Computed values

| compound | symmetry | system | method | remark | result |
|---|---|---|---|---|---|
| AlGaN2(010) [Pmc2_1] [wurtzite (10-10)] with a TiH2(101) [I4/mmm] overlayer | - | - | r2SCAN+rVV10 | - | shortest nearest-neighbour distance across the interface 2.11 Å; interface dipole barrier -0.00610 eV |
| La4PtPS2 | P2/m | - | r2SCAN+rVV10 | - | unscreened free-carrier plasma energy ħω_p 2.25 eV; lowest bare plasma energy over all polarisations 1.75 eV; first (lowest) plasmon energy 11.76 eV; fraction of incident sunlight absorbed by an opaque specimen 63 %; fraction of daylight transmitted by a 10-nm-thick film 66 %; hyperbolic window width 0.00 eV |
| Sr8As3PBr4 | R-3m | - | r2SCAN+rVV10 | - | energy above the convex hull 1 meV per atom; cohesive energy of the solid 3.98 eV atom⁻¹; ρ 4.11 g cm⁻³ |
| YZnAsO | P4/nmm | Li on Zn's site | r2SCAN with HSE06 band edges | - | (0/1−) defect level above the top of the valence band 0.01 eV; (0/1−) defect level below the bottom of the conduction band 1.79 eV |
| Rh2CuSn | P4/mmm | - | HSE06 hybrid DFT | without LO-TO splitting | ω_max(Γ) 234 cm⁻¹ |
| SrY2RhO6 | P21/c | (010) surface, ending in O over O, O and Y, from the bulk band edges | r2SCAN meta-GGA | - | CBM depth below vacuum 3.67 eV |
| CuSnSbO6 | P4_2nm | - | r2SCAN shifted to the HSE06 gap | - | refractive index for 589 nm light polarised normal to the c axis 2.77; refractive index n_c at 589 nm 2.65 |
| intermetallic Ni3Pt13 | Amm2 | - | r2SCAN meta-GGA | - | theoretical E_gap 0.00 eV |
| C14H16O2 | P-1 | - | HSE06 hybrid DFT | - | theoretical smallest direct band-gap energy E_g,dir 5.69 eV; theoretical band gap with SOC 5.69 eV |
| monoclinic HfO2 | P21/c | Ca on Hf's site next to Sc on Hf's site | HSE06 hybrid DFT | - | metastable (2−/3−) defect level above the top of the valence band 1.38 eV; metastable (2−/3−) defect level below the bottom of the conduction band 4.31 eV |
| intermetallic Ca5Mg2Zn | Pbam | - | r2SCAN meta-GGA | - | modulus of rigidity (G) 13.8 GPa; E-modulus 34.8 GPa; Poisson ratio (ν) 0.26; ρ 2.01 g cm⁻³; bulk modulus (K) 24.2 GPa; elastic anisotropy index Aᵁ 1.0 |
| barium lead iodide BaPbI | R-3m | - | r2SCAN+rVV10 | - | theoretical band gap with SOC 0.20 eV |